compound  space group  case  measured  functional  remark  calculated energy gap [eV]
KHS  P2_1/m, monoclinic  +1.2% isotropic strain within the (001) plane  -  HSE  -  4.3
Na6K3As2P  Immm, orthorhombic  -3% isotropic strain within the (010) plane  -  r²SCAN  -  1.4
OsRbCsO4  I-4, tetragonal  -  -  r²SCAN+rVV10  -  1.8
Cu2BaS2  I4/mmm, tetragonal  -  Cu2BaS2 (phase not stated): band gap = 2.3 eV  DD-r²SCANH with spin-orbit coupling  -  1.4
ordered MgTe0.5S0.5  P-4m2, tetragonal  -  -  vdW-DF2  -  1.8
Pd4AsN7  R3, rhombohedral  -  -  SCAN  -  0.0
K2PuW3O12  R-3m  -  -  HSE  -  2.7
Rb2WF7  Pmn21  -  -  HSE  -  2.0
O2IF  Cc, monoclinic  -  -  HSE06+D3  doubtful: two programs disagree under rev-vdW-DF2  4.4
PtFeSb6  C2/m, monoclinic  -  -  BLYP  -  0.0
HfRuNiSi2  I-4m2  -  -  rVV10  -  0.0
Fr2SnO3  Cmcm  -  -  HSE  -  3.7